Calculated properties

Calculations on GaIr2Mn2SiTi2 (space group P-4m2) with r2SCAN meta-GGA yield an energy above hull of 100 meV/atom, a cohesive energy of 5.34 eV/atom, a density of 10.82 g/cm³ and a formation energy with spin-orbit coupling of -0.634 eV/atom.

With r²SCAN+rVV10, we obtain for SrB2H6 (space group R3m) an energy above hull of 27 meV/atom, a cohesive energy of 3.60 eV/atom and a density of 2.09 g/cm³.

Calculations on AcBr2NaO (space group P4/nmm) with r²SCAN+rVV10 yield an energy above hull of 26 meV/atom, a cohesive energy of 4.86 eV/atom, a density of 5.68 g/cm³ and a formation energy with spin-orbit coupling of -2.699 eV/atom.

In experiments on Mn2SiO4 (Pnma), the density is 4.1 g/cm³ (293 K). With r²SCAN+U, we obtain for dimanganese silicate (Mn2SiO4) (space group Pnma) an energy above hull of 0.0 meV/atom and a density of 4.12 g/cm³.

Calculations on CaFeMg14O16 (space group Pmmm) with r²SCAN+U yield an energy above hull of 42 meV/atom and a density of 3.70 g/cm³.

With r²SCAN+rVV10, we obtain for ordered Rb0.5Na1.5Ga2Se3 (space group C2/m) an energy above hull of 28 meV/atom, a cohesive energy of 3.32 eV/atom and a density of 4.24 g/cm³.

With r2SCAN meta-GGA, we obtain for F7Li2Mg2Rb (space group I4/mmm) an energy above hull of 16 meV/atom, a cohesive energy of 4.60 eV/atom and a density of 3.49 g/cm³.

Calculations on F9PbTl3Zn2 (space group P-3m1) with r2SCAN meta-GGA yield an energy above hull of 26 meV/atom, a cohesive energy of 3.63 eV/atom, a density of 7.63 g/cm³ and a formation energy with spin-orbit coupling of -2.240 eV/atom.

Calculations on GdKTe2 (space group R-3m) with r²SCAN+rVV10 yield an energy above hull of 0.0 meV/atom, a cohesive energy of 4.19 eV/atom, a density of 5.28 g/cm³ and a formation energy with spin-orbit coupling of -1.632 eV/atom.

Calculations on AgCu2F8Ru (space group P-1) with r²SCAN+U yield an energy above hull of 57 meV/atom and a density of 5.17 g/cm³.

Calculations on Li6TlNbO6 (space group R-3m) with r2SCAN meta-GGA yield an energy above hull of 26 meV/atom, a cohesive energy of 4.69 eV/atom, a density of 5.08 g/cm³ and a formation energy with spin-orbit coupling of -2.182 eV/atom.

Calculations on KAgZrSe3 (space group P21/m) with r²SCAN+rVV10 yield an energy above hull of 0.0 meV/atom, a cohesive energy of 4.29 eV/atom and a density of 5.17 g/cm³.

With r²SCAN+U, we obtain for CdF4Ni (space group Cmmm) an energy above hull of 49 meV/atom and a density of 5.20 g/cm³.

Calculations on AgAsSe4Tl2 (space group P1) with r²SCAN+rVV10 yield an energy above hull of 13 meV/atom, a cohesive energy of 2.97 eV/atom, a density of 6.98 g/cm³ and a formation energy with spin-orbit coupling of -0.218 eV/atom.

With r2SCAN meta-GGA, we obtain for Nb2O6Sc (space group P21/c) an energy above hull of 46 meV/atom, a cohesive energy of 6.90 eV/atom and a density of 5.08 g/cm³.

Calculations on ordered RbMg0.5Cd0.5As (space group P-4m2) with r²SCAN+rVV10 yield an energy above hull of 0.0 meV/atom, a cohesive energy of 2.52 eV/atom and a density of 4.46 g/cm³.

With r²SCAN+rVV10, we obtain for Cs2PuI2Br4 (space group I4/mmm) an energy above hull of 24 meV/atom, a cohesive energy of 3.30 eV/atom, a density of 5.05 g/cm³ and a formation energy with spin-orbit coupling of -1.743 eV/atom.

Calculations on Cl6NpRb2Tl (space group P21/c) with r²SCAN+U yield an energy above hull of 29 meV/atom and a density of 3.93 g/cm³.

With r²SCAN+U, we obtain for BaNiO2 (space group Cmcm) an energy above hull of 22 meV/atom and a density of 6.03 g/cm³.

With r²SCAN+U, we obtain for CaF9K3Ni2 (space group P-3m1) an energy above hull of 18 meV/atom and a density of 3.47 g/cm³.

With r²SCAN+rVV10, we obtain for C16H20N2 (space group P21/c) an energy above hull of 145 meV/atom, a cohesive energy of 4.78 eV/atom and a density of 1.25 g/cm³.

With r2SCAN meta-GGA, we obtain for AsN3Th3 (space group R-3) an energy above hull of 3 meV/atom, a cohesive energy of 6.83 eV/atom, a density of 8.86 g/cm³ and a formation energy with spin-orbit coupling of -1.822 eV/atom.

With r²SCAN+rVV10, we obtain for CsI6Na2Rb3 (space group C2/m) an energy above hull of 46 meV/atom, a cohesive energy of 2.79 eV/atom, a density of 3.71 g/cm³ and a formation energy with spin-orbit coupling of -1.587 eV/atom.

Calculations on F7MoTl3 (space group Cm) with r²SCAN+U yield an energy above hull of 13 meV/atom, a density of 6.86 g/cm³ and a formation energy with spin-orbit coupling of -2.294 eV/atom.

Calculations on CrCs3H6 (space group Fm-3m) with r2SCAN meta-GGA yield an energy above hull of 0.0 meV/atom, a cohesive energy of 2.24 eV/atom and a density of 3.85 g/cm³.

With r²SCAN+rVV10, we obtain for KRe4O8F13 (space group C2) an energy above hull of 2 meV/atom, a cohesive energy of 4.85 eV/atom, a density of 5.44 g/cm³ and a formation energy with spin-orbit coupling of -2.255 eV/atom.

With r2SCAN meta-GGA, we obtain for B2Eu3F3O6 (space group C2/c) an energy above hull of 31 meV/atom, a cohesive energy of 6.03 eV/atom and a density of 6.32 g/cm³.

Calculations on C14H12CoN4 (space group C2/c) with r²SCAN+rVV10 yield an energy above hull of 210 meV/atom, a cohesive energy of 5.14 eV/atom and a density of 1.46 g/cm³.

Calculations on potassium metaarsenate (KAsO3) (space group P212121) with r2SCAN meta-GGA yield an energy above hull of 10 meV/atom, a cohesive energy of 4.11 eV/atom and a density of 3.06 g/cm³.

Calculations on CoCrO6W (space group P42nm) with r²SCAN+U yield an energy above hull of 50 meV/atom and a density of 7.18 g/cm³.

With r²SCAN+rVV10, we obtain for C12H14N2O2 (space group P-1) an energy above hull of 121 meV/atom, a cohesive energy of 4.92 eV/atom and a density of 1.43 g/cm³.

With r2SCAN meta-GGA, we obtain for BiCaLa2O6 (space group R3) an energy above hull of 97 meV/atom, a cohesive energy of 5.72 eV/atom, a density of 6.46 g/cm³ and a formation energy with spin-orbit coupling of -2.745 eV/atom.